DFT results

With HSE06 hybrid DFT, we obtain for Li incorporated on the Ca sublattice in Ca5Si2N6 [C2/m, #12] (Wyckoff position 4h (0, 0.24, 0.5)) (remark: further charges may be stable) an ε(0/-) − Ev of 0.31 eV and an Ec − ε(0/-) of 3.41 eV.